Computed values

Within r2SCAN, cubic Sc4Al3Ru [Im-3m] is found to have a unit cell volume of 294.8 Å³ and a number of atoms in the cell of 16. tetragonal ScZr4TaSi4 [P4/m] was studied in r2SCAN, where its conventional cell volume (Z = 1) equals 182.1 Å³. B27 TiSi was studied in PBEsol, where its volume of the unit cell (Z = 4) equals 116.0 Å³. trigonal In2GaAs3 [P3m1] was studied in SevenNet-l3i5 (machine-learned potential), where its cell volume equals 166.3 Å³ and its number of formula units Z equals 1. Within r2SCAN, orthorhombic SnPbHf2O6 [Amm2] is found to have a cell volume V of 286.1 Å³ and a number of atoms in the cell of 20. TiMo2CN2 [P3m1] was studied in r2SCAN, where its cell volume V (6 atoms) equals 60.50 Å³. monoclinic Mg2NbN3 [C2/c] was studied in r2SCAN, where its volume of the conventional unit cell (24 atoms) equals 294.2 Å³. Within r2SCAN, cubic TlMg12Zn3Se16 [I-43m] is found to have a unit cell volume (Z = 2) of 1673 Å³. Within PET-OMat-S (machine-learned potential), trigonal Cs2FeF6 [P-3m1] is found to have a conventional cell volume of 173.1 Å³ and a number of formula units Z of 1. BaSrH2N2 [Amm2] was studied in r2SCAN+D3(BJ), where its unit cell volume equals 196.9 Å³ and its number of formula units Z equals 2. Zr3N4 [I-43d] was studied in PBE, where its cell volume (Z = 4) equals 451.7 Å³. monoclinic CaRe2O6 [P2_1/c] was studied in r2SCAN, where its conventional cell volume equals 212.8 Å³, its number of formula units Z equals 2 and its volume per atom equals 11.82 Å³.